Computed values

When the GaSb₀.₃₇₅As₀.₆₂₅/AlP₀.₄₃₇₅As₀.₅₆₂₅ heterojunction, (001) orientation, at the in-plane lattice constant of GaAs is calculated with HSE06+SOC, the ΔE_c (AlP0.4375As0.5625 relative to GaSb0.375As0.625) is -0.243 eV, the ΔE_v (GaSb0.375As0.625 relative to AlP0.4375As0.5625) is 1.297 eV, the calculated band gap of GaSb0.375As0.625 is 0.859 eV and the calculated band gap of AlP0.4375As0.5625 is 1.914 eV.
When the GaAs/In₀.₀₆₂₅Al₀.₈₇₅Ga₀.₀₆₂₅As heterojunction, (110) orientation, at the in-plane lattice constant of GaAs is calculated with HSE06+SOC, the ΔE_c (In₀.₀₆₂₅Al₀.₈₇₅Ga₀.₀₆₂₅As relative to GaAs) is 0.130 eV, the ΔE_v (GaAs relative to In₀.₀₆₂₅Al₀.₈₇₅Ga₀.₀₆₂₅As) is 0.454 eV, the calculated band gap of GaAs is 1.304 eV and the calculated band gap of In₀.₀₆₂₅Al₀.₈₇₅Ga₀.₀₆₂₅As is 1.888 eV.